Calculated properties

## Sc2NiPd (P4/mmm)
r²SCAN results
interband ε2 (3 eV): 7.9
interband ε2 (5 eV): 12

## Sc4PS3 (No. 139)
r²SCAN results
colour CIELAB (L*): 52
colour CIELAB (a*): 37
colour CIELAB (b*): 9
colour CIELAB (C*): 38